{"formula": "Ir₂ZnB₂", "sg": "I4/mmm", "xc": "r²SCAN", "electrons per atom (filled shells, Ir 5d)": 8.0, "band centre from the Fermi level (filled shells, Ir 5d) [eV]": -4.37, "electrons per atom (filled shells, Zn 3d)": 10, "band centre from the Fermi level (filled shells, Zn 3d) [eV]": -7.87, "electrons per atom (filled shells, B 2p)": 2.4, "band centre from the Fermi level (filled shells, B 2p) [eV]": -6.19}